[r²SCAN+rVV10] Br4 Hg1 Tl2 (C2/m): electron density-of-states effective mass = 1.0 m₀, 300 K effective density of conduction-band states N_C = 2.6e+19 per cm³, energy separation to the next conduction band = 1.77 eV, valence-band hole effective mass = 1.1 m₀, m_h* (DOS) = 2.2 m₀, 300 K effective density of valence-band states N_V = 8.4e+19 per cm³